First-principles data

| compound | symmetry | theory | result |
|---|---|---|---|
| tungsten diarsenide | #12 | PBEsol | conventional cell volume 200.7 Å³; number of formula units Z 4 |
| Cs₇YbHg₄Ge₄Te₁₆ | #1 | HSEsol | conventional cell volume 1165 Å³; number of atoms in the cell 32 |
| Mn₇B₃ | #186 | r2SCAN | conventional cell volume (20 atoms) 209.2 Å³ |
| Sn₂Te₅ | #12 | r2SCAN | conventional cell volume 514.5 Å³; number of atoms in the cell 14; volume per atom 36.75 Å³ |
| MgCr₃O₉ | #9 | r2SCAN+U | conventional cell volume (52 atoms) 793.5 Å³ |
| ordered Hf₀.₅Zr₀.₅In₀.₅Al₀.₅ | #99 | HSE06 | conventional cell volume 81.11 Å³; number of atoms in the cell 4; volume per atom 20.28 Å³ |
| gibbsite aluminum hydroxide | - | r2SCAN+rVV10 | conventional cell volume (Z = 8) 413.3 Å³ |
| Lu2NiMnO6 | P21/c | r2SCAN+U+rVV10 | conventional cell volume 208.6 Å³; number of atoms in the cell 20; volume per atom 10.43 Å³ |
| PtAgF4 | C2/m | PBEsol | conventional cell volume 181.5 Å³; number of atoms in the cell 12; volume per atom 15.12 Å³ |
| AuIn₃Sb₂Te₂ | #115 | vdW-DF-C09 | conventional cell volume 276.6 Å³; number of atoms in the cell 8 |
| Sc₂CF₂ | #164 | vdW-DF-cx | conventional cell volume 63.35 Å³; number of formula units Z 1 |
| monoclinic Ga2S3 | Cc | PBEsol | conventional cell volume 424.6 Å³; number of atoms in the cell 20 |